Computed values

Crystal, Symmetry, Functional, Calculated band gap [eV]
cubic caesium manganese fluoride, -, HSE06, 6.1
Ba₅CmO₆, C2/m, r2SCAN, 0.0